Calculated properties

| crystal | symmetry | method | remark | highest optical phonon frequency at Γ [cm⁻¹] |
|---|---|---|---|---|
| ScRuRh2B | P4/mmm, tetragonal | MACE-MPA-0 (machine-learned potential) | without LO-TO splitting | 573 |